With r2SCAN meta-GGA, we obtain for KNbB2O6 in Pmn21 a unit cell volume of 271.0 Å³ and a number of atoms in the cell of 20. With r2SCAN meta-GGA, we obtain for BaSr3Zn4O8 in Pm a cell volume of 227.5 Å³ and a number of atoms in the cell of 16. With r2SCAN meta-GGA, we obtain for Mg2Zn5STe6 in R3m a unit-cell volume (hexagonal axes, 42 atoms) of 1202 Å³. Calculations on ZrMoP2 in Imm2 with DFT (PBEsol) yield a cell volume V of 127.7 Å³ and a number of formula units Z of 2.